First-principles data

1. Ga4InN5 (space group R-3m): PET-OMat-S (machine-learned potential) unit cell volume (hexagonal axes) 312.8 Å³, number of atoms in the cell 30
2. Sc6V24C25 (space group P4/m): r²SCAN conventional cell volume 567.1 Å³, number of atoms in the cell 55
3. Li4SrSe2I2 (space group P4/mmm): MACE-MPA-0 (machine-learned potential) unit cell volume (9 atoms) 260.6 Å³, volume per atom 28.95 Å³
4. FeNb2O6 (space group P42/mnm): r²SCAN+U volume of the unit cell (18 atoms) 209.2 Å³, volume per atom 11.62 Å³
5. tetragonal Pt2Si: HISS unit cell volume 90.96 Å³, number of atoms in the cell 6, volume per atom 15.16 Å³
6. KNaTl2I4 (space group P2/m): SevenNet-l3i5 (machine-learned potential) unit cell volume 342.7 Å³, number of formula units Z 1
7. BaPbZr2O6 (space group Amm2): PET-OMAD-S+D3(BJ) (machine-learned potential) unit cell volume 285.1 Å³, number of formula units Z 2
8. SrAl2Y (space group Fm-3m): rMS-RPBEl cell volume V (Z = 4) 432.1 Å³
9. InGa5Sb6 (space group P31m): PET-OMAD-S (machine-learned potential) unit cell volume (12 atoms) 353.5 Å³, volume per atom 29.46 Å³
10. Ag6PbO5 (space group I4mm): MACE-MPA-0 (machine-learned potential) conventional cell volume (24 atoms) 404.3 Å³, volume per atom 16.85 Å³
11. Sn3Si8Ge (space group P31m): r²SCAN unit cell volume (Z = 1) 284.3 Å³, volume per atom 23.69 Å³
12. wurtzite GaAs: Tersoff (force field) conventional cell volume 90.31 Å³, number of formula units Z 2, volume per atom 22.58 Å³
13. AgCuIn2S4 (space group I-4): GGA-PBE unit cell volume (Z = 2) 375.0 Å³
14. spinel MgV2O4 (space group Fd-3m): r²SCAN+rVV10 unit cell volume 584.1 Å³, number of formula units Z 8
15. Cd5Zn2S7 (space group R3m): GGA-PBEsol unit cell volume (hexagonal axes, 42 atoms) 972.5 Å³
16. B2NP (space group Pmn21): rSCAN volume of the unit cell (8 atoms) 68.80 Å³